| Formula | Space group | Theory | Result |
|---|---|---|---|
| MgAl5S8 | F-43m | DFT (r2SCAN) | unit-cell volume 1032 Å³; number of formula units Z 4; volume per atom 18.43 Å³ |
| Li2AgAu | Fm-3m | DFT (r2SCAN) | conventional cell volume (16 atoms) 241.1 Å³; volume per atom 15.07 Å³ |
| LuTaSe4 | P2/c | MACE-MPA-0 (machine-learned potential) | unit cell volume (Z = 2) 292.4 Å³; volume per atom 24.37 Å³ |
| Y5NiTe4 | I4/m | hybrid DFT (HSE06) | volume of the unit cell 561.1 Å³; number of formula units Z 2 |